According to r2SCAN, monoclinic AgAsGa$_{2}$O$_{6}$ (C2/c) has an energy of formation of -1.49 eV/atom.